First-principles data

r2SCAN+rVV10 gives KLuAgTe3 in P21/m a PDOS(E_F) of silver 4d orbitals per eV per atom of Ag of 0.16, a PDOS(E_F) of lutetium 5d orbitals per eV per atom of Lu of 0.12, a PDOS(E_F) of lutetium 4f orbitals per eV per atom of Lu of 0.006, a PDOS(E_F) of tellurium 5s orbitals per eV per atom of Te of 0.004 and a PDOS(E_F) of tellurium 5p orbitals per eV per atom of Te of 0.57.

DFT-r2SCAN gives LaIrIn4Ga in P4/mmm a PDOS(E_F) of gallium 4p orbitals per eV per atom of Ga of 0.20.

DFT-r2SCAN gives hexagonal uranium manganese phosphide (U2Mn12P7) in P-6, #174 a PDOS(E_F) of uranium 6d orbitals per eV per atom of U of 0.56, a PDOS(E_F) of uranium 5f orbitals per eV per atom of U of 1.94, a PDOS(E_F) of manganese 3d orbitals per eV per atom of Mn of 0.64 and a PDOS(E_F) of phosphorus 3p orbitals per eV per atom of P of 0.12.

r2SCAN+rVV10 gives Ba3Ge2Sb2 in Immm a PDOS(E_F) of barium 5d orbitals per eV per atom of Ba of 0.35, a PDOS(E_F) of germanium 4s orbitals per eV per atom of Ge of 0.040, a PDOS(E_F) of germanium 4p orbitals per eV per atom of Ge of 0.66, a PDOS(E_F) of antimony 5s orbitals per eV per atom of Sb of 0.032 and a PDOS(E_F) of antimony 5p orbitals per eV per atom of Sb of 0.21.

DFT-r2SCAN predicts that Bi12ZnO20 sillenite has a PDOS(E_F) of bismuth 6s orbitals per eV per atom of Bi of 0.23, a PDOS(E_F) of bismuth 6p orbitals per eV per atom of Bi of 0.085, a PDOS(E_F) of zinc 3d orbitals per eV per atom of Zn of 0.087 and a PDOS(E_F) of oxygen 2p orbitals per eV per atom of O of 0.65.

DFT-r2SCAN predicts that orthorhombic Cu-Ag-Sn compound CuAgSn in Immm, #71 has a PDOS(E_F) of copper 3d orbitals per eV per atom of Cu of 0.10, a PDOS(E_F) of silver 4d orbitals per eV per atom of Ag of 0.057, a PDOS(E_F) of tin 5s orbitals per eV per atom of Sn of 0.097 and a PDOS(E_F) of tin 5p orbitals per eV per atom of Sn of 0.52.

DFT-r2SCAN gives tetragonal Mg-Ir-Al compound MgIr2Al in P4/mmm, #123 a PDOS(E_F) of iridium 5d orbitals per eV per atom of Ir of 0.28 and a PDOS(E_F) of aluminum 3p orbitals per eV per atom of Al of 0.17.

DFT-r2SCAN gives orthorhombic nickel copper germanide (Ni4Cu3Ge) in Pmma, #51 a PDOS(E_F) of nickel 3d orbitals per eV per atom of Ni of 0.59, a PDOS(E_F) of copper 3d orbitals per eV per atom of Cu of 0.16, a PDOS(E_F) of germanium 4s orbitals per eV per atom of Ge of 0.066 and a PDOS(E_F) of germanium 4p orbitals per eV per atom of Ge of 0.30.